crystal, symmetry, method, result
Pt15Sc16RuO56, R-3m, r2SCAN, "unit cell volume (hexagonal axes, Z = 3) 2875 Å³"
MgCd3F8, Immm, r2SCAN, unit-cell volume 338.2 Å³; number of atoms in the cell 24
ZnPbZr2S6, Pmm2, PBEsol, cell volume V (Z = 1) 261.3 Å³
rocksalt SnSe, -, r2SCAN, unit cell volume (Z = 4) 218.2 Å³
otavite (CdCO3), -, SevenNet-l3i5+D3(BJ) (machine-learned potential), unit-cell volume (hexagonal axes) 353.4 Å³; number of formula units Z 6
Pd, Fm-3m, GFN1-xTB (tight binding), unit cell volume (4 atoms) 63.27 Å³
BeCdSe2, Pmc21, OFR2, unit cell volume (8 atoms) 176.6 Å³
LaIr6Ge3Si, P-6m2, r2SCAN, unit-cell volume 172.8 Å³; number of atoms in the cell 11